{"formula": "RbNaS", "sg": "P4/nmm", "case": "interstitial Rb", "xc": "HSE06", "(+/0) level relative to the valence band maximum [eV]": 3.39, "(+/0) level's depth below the conduction band minimum [eV]": 0.08}
{"formula": "spodumene (LiAlSi2O6)", "case": "Ni substitutional on Li", "xc": "HSE06", "(+/0) level relative to the valence band maximum [eV]": 4.45, "(+/0) level's depth below the conduction band minimum [eV]": 3.09, "(2−/3−) level relative to the valence band maximum [eV]": 6.79, "(2−/3−) level's depth below the conduction band minimum [eV]": 0.75}
{"formula": "PrErH2Cl4", "sg": "P-6m2", "case": "Mg substitutional on Er", "xc": "r²SCAN+rVV10 with HSE06 band edges", "remark": "4f levels left out", "(+/−) level relative to the valence band maximum [eV]": 2.22, "(+/−) level's depth below the conduction band minimum [eV]": 2.77}
{"formula": "Ba2Ca(BO3)2", "sg": "C2/m", "case": "F substitutional on O, on the 4i (0.28, 0, 0.18) site", "xc": "HSE06", "(+/−) level relative to the valence band maximum [eV]": 4.42, "(+/−) level's depth below the conduction band minimum [eV]": 1.48}
{"formula": "stannite Cu2ZnSiTe4", "case": "interstitial H atom", "xc": "r²SCAN+rVV10 with HSE06 band edges", "(+/−) level relative to the valence band maximum [eV]": 0.29, "(+/−) level's depth below the conduction band minimum [eV]": 0.74}
{"formula": "Pb5Ti5O14", "sg": "P1", "case": "Cl substitutional on O, on the 1a site, fractional coordinates 0.42, 0.78, 0.89", "xc": "DD-RSH-CAM", "remark": "further charges may be stable", "(+/0) level relative to the valence band maximum [eV]": 0.54, "(+/0) level's depth below the conduction band minimum [eV]": 1.32}
{"formula": "Mg2CdS3", "sg": "Fdd2", "case": "Ni on Mg's site, site 8a at 0 0 0", "xc": "HSE06", "(+/0) level relative to the valence band maximum [eV]": 0.34, "(+/0) level's depth below the conduction band minimum [eV]": 3.23, "(0/−) level relative to the valence band maximum [eV]": 3.01, "(0/−) level's depth below the conduction band minimum [eV]": 0.57}
{"formula": "Ba3Sb2O", "sg": "Pbam", "case": "N on O's site", "xc": "r²SCAN+rVV10 with HSE06 band edges", "remark": "further charges may be stable", "(0/−) level relative to the valence band maximum [eV]": 0.43, "(0/−) level's depth below the conduction band minimum [eV]": 0.53}
{"formula": "orthorhombic lanthanum orthotantalate", "case": "Ta self-interstitial", "xc": "HSE06", "remark": "The perfect crystal gains by a distortion that a defect or a carrier set off in another calculation, so it is probably unstable at 0 K, and these numbers are for the undistorted form", "(5+/4+) level relative to the valence band maximum [eV]": 4.21, "(5+/4+) level's depth below the conduction band minimum [eV]": 0.76, "(4+/2+) level relative to the valence band maximum [eV]": 4.32, "(4+/2+) level's depth below the conduction band minimum [eV]": 0.64, "(2+/+) level relative to the valence band maximum [eV]": 4.39, "(2+/+) level's depth below the conduction band minimum [eV]": 0.57}
{"formula": "cubic Y2O3", "sg": "Ia-3", "case": "Hf on Y's site next to a vacancy of Y", "xc": "PBE0", "remark": "the host may rearrange around Hf_Y–v_Y(+2); the host may rearrange around Hf_Y–v_Y(+1)", "(2+/+) level relative to the valence band maximum [eV]": 1.06}
{"formula": "polar orthorhombic hafnium(IV) oxide", "sg": "Pca21", "case": "Sc substitutional on Hf complexed with a Ti substitutional on Hf", "xc": "r2SCAN", "remark": "the host may rearrange around Sc_Hf–Ti_Hf(+1); the host may rearrange around Sc_Hf–Ti_Hf(+2)", "(2+/+) level relative to the valence band maximum [eV]": -0.24}
{"formula": "Pb3ZrTi2O9", "sg": "Cm", "case": "Tl on Pb's site, site 2a at 0.33 0 0.33", "xc": "HSE06", "(+/−) level relative to the valence band maximum [eV]": 0.59, "(+/−) level's depth below the conduction band minimum [eV]": 2.79}
{"formula": "titanium pyroarsenate", "sg": "C2/c", "case": "interstitial H atom", "xc": "DD-RSH-CAM", "(+/0) level relative to the valence band maximum [eV]": 4.28}
{"formula": "wurtzite aluminium nitride", "sg": "P63mc", "case": "Zr substitutional on Al", "xc": "HSE06", "(+/0) level relative to the valence band maximum [eV]": 4.58, "(+/0) level's depth below the conduction band minimum [eV]": 1.02, "(0/−) level relative to the valence band maximum [eV]": 5.22, "(0/−) level's depth below the conduction band minimum [eV]": 0.38}
{"formula": "MgO", "sg": "Fm-3m", "case": "B on Mg's site next to Li on Mg's site", "xc": "PBE0", "(+/0) level relative to the valence band maximum [eV]": 0.63, "(0/−) level relative to the valence band maximum [eV]": 6.75}
{"formula": "tribarium silicate", "sg": "I4/mcm", "case": "Ba vacancy, site multiplicity 8, Wyckoff letter h, frac. coords 0.18 0.68 0", "xc": "r²SCAN with HSE06 band edges", "remark": "further charges may be stable", "(−/2−) level relative to the valence band maximum [eV]": 1.20, "(−/2−) level's depth below the conduction band minimum [eV]": 3.82}